| Crystal | Symmetry | Case | Method | Remark | Result | lab value |
|---|---|---|---|---|---|---|
| tetragonal Be1 Se4 Zn3 | I4̄2m | Dy incorporated on the Zn sublattice, at (0, 0, 0), Wyckoff 2a | r2SCAN with HSE06 band edges | further charges may be stable; 4f levels left out | (+/−) CTL above the VBM 2.77 eV; (+/−) CTL below the CBM 0.20 eV | - |
| rhombohedral B6 Fe2 Y5 | R3̄m | - | r2SCAN meta-GGA | - | volume per atom 15.5 Å^3/atom | - |
| Fr2TlAs | Amm2 | - | r2SCAN+rVV10 | - | distance to the convex hull 8 meV/atom; density ρ 6.79 g/cm³; formation energy with SOC -0.403 eV/atom | - |
| trigonal Mg2 O3 Zn1 | P3̄m1 | Zn interstitial | HSE06 hybrid DFT | further charges may be stable | (2+/+) CTL above the VBM 4.20 eV; (2+/+) CTL below the CBM 0.77 eV | - |
| tetragonal Mo3 Ta1 Ti2 | I4/mmm | - | HSE06 hybrid DFT | - | calculated band-gap energy 0.00 eV | - |
| trigonal Ba1 Li2 Se2 | P3̄m1 | - | r2SCAN+D3(BJ) | - | E_form -1.78 eV/atom | - |
| orthorhombic P2 Zn1 | Pna2₁ | - | DFT-LDA | - | lowest zone-center optical phonon frequency (negative if imaginary) 83.46 1/cm | - |
| orthorhombic As1 Au1 Se1 | Pca2₁ | n-type conduction | HSE06 + spin-orbit coupling | - | Seebeck coefficient (1e+18 cm⁻³ doping, 300 K) -416 μV/K; Seebeck coefficient (1e+19 cm⁻³ doping, 300 K) -225 μV/K; Seebeck coefficient (1e+20 cm⁻³ doping, 300 K) -71 μV/K; Seebeck coefficient (1e+21 cm⁻³ doping, 300 K) -23 μV/K | - |
| orthorhombic Al4 Ga1 P5 | Imm2 | - | GGA-PBEsol | without LO-TO splitting | top zone-centre optical mode 447 1/cm | - |
| orthorhombic Al1 Ge1 La1 Pt1 | Cmcm | uniaxial strain ∥ [010]: -2% | r2SCAN meta-GGA | - | volume per atom 21.0 Å^3/atom | - |
| rhombohedral As3 Cd4 Na1 | R3̄m | (112̄0) surface plane, film 4.4 angstroms in thickness | SOGGA | - | surface EA 3.76 eV | - |
| tetragonal Co2 Rh1 Sc5 | I4/mcm | - | r2SCAN meta-GGA | - | principal component of the electric field gradient at the cobalt site 1.87 ×10²¹ V/m²; Co quadrupolar asymmetry parameter ηQ 0.53; magnitude of e²qQ/h at the Co site 19.0 MHz; highest nuclear quadrupole resonance frequency of cobalt 3.96 MHz; principal component of the electric field gradient at the rhodium site -7.71 ×10²¹ V/m²; Rh quadrupolar asymmetry parameter ηQ 0.00 | - |
| tetragonal Ta5 Ti1 W4 | P4/mmm | - | r2SCAN meta-GGA | - | average Bader charge of Ti 0.90 e; average Bader charge of Ta 0.42 e; average Bader charge of W -0.75 e | - |
| monoclinic Ag1 K2 Se8 U3 | Cm | - | r2SCAN+rVV10 | - | ⟨V_Bader⟩(K) 22.3 Å3; ⟨V_Bader⟩(Ag) 21.1 Å3; ⟨V_Bader⟩(U) 20.4 Å3; ⟨V_Bader⟩(Se) 37.4 Å3 | - |
| C12H16Br2 | P21/c | - | r2SCAN+rVV10 | - | electron density-of-states effective mass 2.8 m_e; effective conduction band density of states (300 K) 1.1e+20 cm⁻³; energy difference between the first and second conduction bands 0.22 eV; effective hole mass 2.7 m_e; density of states effective mass of holes 4.6 m_e; effective density of states in the valence band at room temperature 2.5e+20 cm⁻³ | - |
| monoclinic Ca5 Mn1 Se6 | C2/m | - | r2SCAN+rVV10 | - | distance to the convex hull 33 meV/atom; E_coh per atom 4.63 eV/atom; density ρ 4.07 g/cm³ | - |
| tetragonal Mn1 O8 Pb1 S2 | P4₃2₁2 | - | r2SCAN+U | - | effective mass of electrons 3.80 m_e | - |
| MgHg2 | P6222 | - | the RPA on formation and cohesion (on r2SCAN's orbitals) | - | compound formation energy from RPA total energies -0.15 eV/atom; cohesive energy in the random-phase approximation 0.88 eV/atom | MgHg2 (I4/mmm): formation enthalpy = -60.5 kJ/mol (298 K, Knudsen effusion mass spectrometry) |
| K2Li14Pb3O14 | Immm | at 300 K | r2SCAN meta-GGA | - | frequency below which phonons contribute 50% of κL in 100 nm grains 55 1/cm; frequency below which phonons contribute 90% of κL in 100 nm grains 309 1/cm | - |
| rhombohedral Pd8 Pt1 Sr3 | R3̄m | - | r2SCAN meta-GGA | - | Drude plasma frequency 2.70 eV; rms band velocity at the Fermi level 2.64 ×10⁵ m/s; ρ0λ product 20.9 ×10⁻¹⁶ Ω m²; lowest free-carrier plasma energy 2.04 eV; largest principal value of ωp 2.97 eV; resistivity–mean free path product along the best axis 16.7 ×10⁻¹⁶ Ω m² | - |
| monoclinic Ga1 Sc4 Te3 | P2/c | neutral Te vacancy, Te-rich chemical potentials | r2SCAN meta-GGA | - | formation energy E_f 3.92 eV | - |
| orthorhombic F5 Gd1 K2 | Pnma | T = 300 K | r2SCAN meta-GGA | - | lattice heat conductivity 1.2 W/(m·K); kL (no isotope scattering) 1.2 W/(m·K); κph with boundary scattering for 100 nm grains 1.0 W/(m·K); lattice thermal diffusivity (D_lat) 0.51 mm²/s; isochoric heat capacity per unit volume 2.31 MJ/(m³ K); heat-capacity-weighted anharmonic linewidth-to-frequency ratio in percent 5.6 | - |
| orthorhombic Ir4 Lu3 Si4 | Immm | - | DFT-LDA | - | magnetic moment per atom 0.00 μ_B/atom | - |
| monoclinic Ga2 P4 Sr3 | C2/c | Ga on the Sr site, frac. coords [0.12, 0.37, 0.54], Wyckoff symbol 8f | r2SCAN with HSE06 band edges | further charges may be stable | ZPL energy for electron capture by the +1 charge state 1.17 eV; E_rel (e⁻ capture at q = +1) 0.65 eV; average phonon energy ⟨ħω⟩ for electron trapping at a defect of charge +1 19 meV; lower bound on the HR factor for electron capture at charge +1 33.7; classical electron capture barrier ΔEb (initial charge +1) 0.10 eV; peak photon energy emitted if electron capture by the +1 charge state is radiative 0.52 eV | - |
| hexagonal Ge6 Mn6 Nd1 | P6/mmm | - | r2SCAN meta-GGA | - | density ρ 7.78 g/cm³ | - |
| tetragonal Ni1 O6 Sb1 Sr2 | I4/m | 121Sb Mössbauer resonance | r2SCAN meta-GGA | - | Sb isomer shift δ (vs. InSb) 7.94 mm/s; signed quadrupole coupling constant (QCC) of Sb 3.79 mm/s; principal component of the electric field gradient at the antimony site -8.64 ×10²¹ V/m²; Sb quadrupolar asymmetry parameter ηQ 0.00 | - |
| rhombohedral Rb1 Sc1 Se2 | R3̄m | - | DFT-LDA | - | elastic tensor component C13 30.06 GPa; elastic tensor component C33 92.64 GPa; elastic tensor component C44 32.73 GPa; polycrystalline Poisson's ratio ν (Hill average) 0.249; longitudinal wave velocity of the polycrystalline aggregate 4.324 km s⁻¹; S-wave velocity of the polycrystalline material 2.502 km s⁻¹ | - |
| LaSc4 | I4/mmm | +1.2% uniaxial strain along [001] | GGA-PBEsol | - | N(E) within ~0.2 eV of EF 1.869 states/eV per atom | - |
| triclinic Np3 O10 U2 | P1̄ | - | r2SCAN+U | - | site-projected magnetic moment of U 1.67 μ_B | - |
| amorphous Al2SiO5 | - | Cu on Al's site, mean over sites, Fermi level at the valence band's top, against fcc Cu and fcc Al | r2SCAN meta-GGA | the same calculation in HSE06 failed its lab check; a learned potential made the glass | E_f (q = +1) 7.61 eV; E_f (q = 0) 7.46 eV; E_f (q = -1) 8.40 eV; E_f (q = -2) 11.72 eV | - |
| rhombohedral O12 Pb1 Rb2 W3 | R3̄m | - | r2SCAN meta-GGA | - | first-neighbor distance r(W–O) 1.88 angstrom; first-neighbor distance r(Pb–O) 2.15 angstrom; first-neighbor distance r(Rb–O) 3.07 angstrom | - |
| HfMoIr6 | P4/mmm | - | r2SCAN meta-GGA | - | lightness (L*) 84; color coordinate a* -1; CIE b* 1; CIE 1976 a,b chroma 2 | - |